With PBEsol, we obtain for TiSiGe (space group Fdd2) a unit cell volume (24 atoms) of 352.2 Å³ and a volume per atom of 14.67 Å³.
Calculations on Zr2CS MAX phase with LDA yield a unit cell volume (8 atoms) of 117.5 Å³.
With MACE-MPA-0+D3(BJ) (machine-learned potential), we obtain for BiPrTe2Cl2 (space group P4mm) a unit cell volume of 166.6 Å³ and a number of atoms in the cell of 6.
With r2SCAN, we obtain for Cu20Tb3Sb11 (space group F-43m) a unit cell volume (Z = 8) of 4784 Å³.
Calculations on CSi3Ge4 (space group P3m1) with PBEsol yield a unit cell volume (8 atoms) of 151.0 Å³.
Calculations on LaB3O6 (space group R3) with r2SCAN yield a unit cell volume (hexagonal axes) of 262.2 Å³, a number of atoms in the cell of 30 and a volume per atom of 8.740 Å³.
With r2SCAN+U, we obtain for VFe3Li4O8 (space group R-3m) a unit cell volume (hexagonal axes, 48 atoms) of 435.8 Å³.
Calculations on ordered Ga1.5Al0.5NP (space group Pm) with PET-OMat-S (machine-learned potential) yield a unit cell volume (8 atoms) of 125.6 Å³.
Calculations on PbYbLi2 (space group Fm-3m) with r2SCAN yield a unit cell volume of 334.9 Å³, a number of formula units Z of 4 and a volume per atom of 20.93 Å³.
With r2SCAN, we obtain for fcc Al a unit cell volume of 63.49 Å³ and a number of atoms in the cell of 4.
Calculations on BiSc2S (space group R-3m) with r2SCAN yield a unit cell volume (hexagonal axes, 12 atoms) of 263.3 Å³ and a volume per atom of 21.94 Å³.
With PBE, we obtain for BiZnCu6 (space group Pmm2) a unit cell volume of 116.2 Å³, a number of atoms in the cell of 8 and a volume per atom of 14.52 Å³.
With PET-OMat-S (machine-learned potential), we obtain for ordered Mg0.5Cd0.5S0.625Se0.375 (space group R3m) a unit cell volume (hexagonal axes, 48 atoms) of 1248 Å³.
With HSE06, we obtain for SnGa2ZnP4 (space group Pmm2) a unit cell volume of 173.0 Å³ and a number of formula units Z of 1.
With PBEsol, we obtain for TiSrN2O8 (space group C2/c) a unit cell volume of 548.2 Å³, a number of atoms in the cell of 48 and a volume per atom of 11.42 Å³.
With r2SCAN, we obtain for cubic Laves phase Ir2Zr a unit cell volume of 404.2 Å³ and a number of formula units Z of 8.
With HSE06, we obtain for Zn3Al2S5Se (space group R3) a unit cell volume (hexagonal axes, 33 atoms) of 710.0 Å³.
With LDA, we obtain for MnCdCl4 (space group C2/m) a unit cell volume of 265.0 Å³ and a number of atoms in the cell of 12.
Calculations on ordered Ga0.5Al0.5N (space group P3m1) with PET-OMAD-S+D3(BJ) (machine-learned potential) yield a unit cell volume (12 atoms) of 128.8 Å³.
Calculations on InZn3CuS5 (space group P1) with r2SCAN yield a unit cell volume (20 atoms) of 404.4 Å³ and a volume per atom of 20.22 Å³.
Calculations on ordered Na0.5Li0.5SbTe2 (space group R-3m) with r2SCAN yield a unit cell volume (hexagonal axes, 24 atoms) of 725.5 Å³.
With r2SCAN+rVV10, we obtain for LiAsI4 (space group C2/c) a unit cell volume of 819.4 Å³ and a number of formula units Z of 4.
Calculations on VAg2F6 (space group P21/c) with r2SCAN+U yield a unit cell volume of 245.0 Å³ and a number of formula units Z of 2.
Calculations on chalcopyrite ZnGeP2 with BEEF-vdW yield a unit cell volume of 331.7 Å³ and a number of formula units Z of 4.